r2SCAN+rVV10 predicts that CsTl3Sn [Cmcm] has a cell volume of 700.2 Å³ and a number of atoms in the cell of 20.

PET-OMat-S (machine-learned potential) gives YPd2Zn4 [P42/mnm] a cell volume (14 atoms) of 241.2 Å³.

LDA predicts that Lu6In2O [Fm-3m] has a cell volume of 769.7 Å³ and a number of atoms in the cell of 36.

r2SCAN gives Zr5Zn4 [I4/mmm] a cell volume (18 atoms) of 342.7 Å³.

PBEsol predicts that NaCl-type americium phosphide has a cell volume of 178.6 Å³ and a number of atoms in the cell of 8.

r2SCAN predicts that Ta8V [I4/mmm] has a cell volume of 317.3 Å³ and a number of formula units Z of 2.

PBE+D3(BJ) gives Sn4GeS5Se5 [P3m1] a cell volume of 349.6 Å³ and a number of formula units Z of 1.

r2SCAN gives W3Fe3C [Fd-3m] a cell volume of 1396 Å³ and a number of formula units Z of 16.

r2SCAN gives Ru3Ir2NiAl2 [P4/mmm] a cell volume (Z = 1) of 105.7 Å³.

HSE06 gives rock-salt lanthanum phosphide [Fm-3m] a cell volume of 221.9 Å³ and a number of formula units Z of 4.

r2SCAN+rVV10 predicts that InTi4Te8 [R3m] has a cell volume (hexagonal axes) of 1113 Å³, a number of formula units Z of 3 and a volume per atom of 28.55 Å³.

PBE predicts that cubic cadmium fluoride has a cell volume (Z = 4) of 165.6 Å³ and a volume per atom of 13.80 Å³.

optB88-vdW predicts that TiAuIn2 [P4/mmm] has a cell volume of 78.32 Å³ and a number of formula units Z of 1.

MS1 predicts that Ce4Pt3AuIn2 [Amm2] has a cell volume of 454.5 Å³ and a number of formula units Z of 2.

MACE-MPA-0 (machine-learned potential) gives Cs2Hg3Ti2S8 [P-1] a cell volume of 471.3 Å³ and a number of atoms in the cell of 15.

MACE-MPA-0 (machine-learned potential) predicts that Cs2PdO2 [Immm] has a cell volume of 218.9 Å³ and a number of formula units Z of 2.

r2SCAN+rVV10 predicts that Fr2AgGaCl6 [Fm-3m] has a cell volume of 1080 Å³ and a number of atoms in the cell of 40.

r2SCAN predicts that Au3Ag [Cmmm] has a cell volume (Z = 2) of 139.6 Å³ and a volume per atom of 17.45 Å³.

PBE predicts that Co4InGe [P-6m2] has a cell volume (6 atoms) of 77.69 Å³.

r2SCAN gives Mn2Fe3CoB2 [Amm2] a cell volume (Z = 2) of 159.8 Å³.

PBE+D3(BJ) gives zinc-blende tin carbide [F-43m] a cell volume (8 atoms) of 131.9 Å³.

MACE-MPA-0 (machine-learned potential) predicts that Si4Ge2CSn [Cm] has a cell volume of 641.9 Å³ and a number of formula units Z of 4.

r2SCAN predicts that CeMgNi4 [F-43m] has a cell volume of 337.4 Å³ and a number of formula units Z of 4.

PBEsol predicts that In2AlPAs2 [P-3m1] has a cell volume of 122.1 Å³, a number of atoms in the cell of 6 and a volume per atom of 20.34 Å³.

r2SCAN predicts that Li4Sc3TaS8 [R-3m] has a cell volume (hexagonal axes, 48 atoms) of 837.6 Å³.

LDA gives hexagonal Na3P [P63/mmc] a cell volume of 175.5 Å³ and a number of atoms in the cell of 8.

PBEsol predicts that wurtzite indium arsenide has a cell volume of 112.5 Å³, a number of atoms in the cell of 4 and a volume per atom of 28.13 Å³.

PET-OMat-S (machine-learned potential) gives LaRhSi2 [P21/m] a cell volume (8 atoms) of 154.3 Å³ and a volume per atom of 19.29 Å³.

PBEsol gives rock-salt barium telluride a cell volume of 334.5 Å³ and a number of formula units Z of 4.

TM predicts that RuB [P-6m2] has a cell volume (2 atoms) of 19.98 Å³.

PBEsol gives Fe2PtPdSi2 [P4mm] a cell volume of 76.46 Å³ and a number of formula units Z of 1.

r2SCAN gives Pt4B [R3c] a cell volume (hexagonal axes) of 423.9 Å³ and a number of atoms in the cell of 30.